DFT results

r²SCAN predicts that V2P2O7 (C2/c) has a unit cell volume of 488.4 Å³ and a number of formula units Z of 4.
DFT-LDA predicts that TiNiSi2 (Pmn21) has a unit cell volume (8 atoms) of 98.64 Å³ and a volume per atom of 12.33 Å³.
r²SCAN gives Re4Al3 (I4/mmm) a unit cell volume (Z = 2) of 197.8 Å³.
r²SCAN gives BaThIr4Ge4 (P4/mmm) a unit cell volume (10 atoms) of 195.5 Å³.
r2SCAN+rVV10 predicts that PtP2 (C2/c) has a unit cell volume (12 atoms) of 200.6 Å³.
r2SCAN+rVV10 predicts that Hf3TiS8 (R-3m) has a unit cell volume (hexagonal axes) of 798.5 Å³ and a number of atoms in the cell of 36.
MS1 predicts that BaCa (P4/mmm) has a unit cell volume of 111.3 Å³ and a number of formula units Z of 1.
r²SCAN predicts that NaLuSiO4 (Pnma) has a unit cell volume of 353.6 Å³ and a number of atoms in the cell of 28.
GGA-PBE gives half-Heusler ZrCoAs a unit cell volume of 199.1 Å³ and a number of formula units Z of 4.
r²SCAN gives Au4AgIn2Sn (Pmm2) a unit cell volume of 165.5 Å³ and a number of formula units Z of 1.
HSE predicts that Be2TeSe (I-42d) has a unit cell volume of 313.0 Å³, a number of formula units Z of 4 and a volume per atom of 19.56 Å³.
SevenNet-l3i5 (machine-learned potential) predicts that ZnHgSeTe (Cm) has a unit cell volume of 481.2 Å³, a number of atoms in the cell of 16 and a volume per atom of 30.07 Å³.
r²SCAN gives SrPdP (Amm2) a unit cell volume (6 atoms) of 132.2 Å³.
SevenNet-0 (machine-learned potential) gives K2NiF4-type Sr2TiO4 a unit cell volume of 195.3 Å³ and a number of atoms in the cell of 14.
r²SCAN gives La12Ni5Bi (Immm) a unit cell volume of 1060 Å³, a number of formula units Z of 2 and a volume per atom of 29.44 Å³.
r²SCAN predicts that Sc2AgGe2 (P4/mbm) has a unit cell volume (Z = 2) of 187.1 Å³.
BEEF-vdW gives V3Al (P4/mmm) a unit cell volume (Z = 1) of 55.82 Å³ and a volume per atom of 13.96 Å³.
SevenNet-l3i5 (machine-learned potential) predicts that Co4Cu3Ni (Immm) has a unit cell volume (16 atoms) of 180.0 Å³.
DFT-LDA predicts that sulvanite Cu3NbTe4 has a unit cell volume (8 atoms) of 192.6 Å³.
r²SCAN predicts that B2S3 (Cm) has a unit cell volume of 769.5 Å³ and a number of formula units Z of 6.
HSE predicts that ScHfAsS2 (Fddd) has a unit cell volume (Z = 16) of 1750 Å³.
r2SCAN+rVV10 predicts that InNbOF4 (C2) has a unit cell volume of 218.5 Å³ and a number of atoms in the cell of 14.
GGA-PBEsol gives Y3FeSb (Pm-3m) a unit cell volume of 126.0 Å³ and a number of formula units Z of 1.
r²SCAN gives matlockite-type PbBrF a unit cell volume of 135.2 Å³ and a number of formula units Z of 2.
SevenNet-0 (machine-learned potential) gives Pd3PtTe4 (P-3m1) a unit cell volume of 179.1 Å³ and a number of formula units Z of 1.
r²SCAN predicts that double perovskite NaBa2IO6 has a unit cell volume (Z = 4) of 580.8 Å³.
rSCAN predicts that CsRbHfBr4I2 (Cm) has a unit cell volume (18 atoms) of 701.6 Å³.
Tersoff (force field) predicts that Ge3Si (Cm) has a unit cell volume (24 atoms) of 526.4 Å³.
r2SCAN+D3(BJ)-ATM+SOC predicts that PdZnAgCu (P4mm) has a unit cell volume of 56.42 Å³ and a number of atoms in the cell of 4.
r²SCAN predicts that LiBH3 (C2/m) has a unit cell volume of 145.0 Å³, a number of atoms in the cell of 20 and a volume per atom of 7.250 Å³.
r2SCAN+rVV10 predicts that KAlSnS4 (I-4) has a unit cell volume (Z = 2) of 383.3 Å³.
HSEsol predicts that LiV3O8 (P21/m) has a unit cell volume of 263.0 Å³, a number of atoms in the cell of 24 and a volume per atom of 10.96 Å³.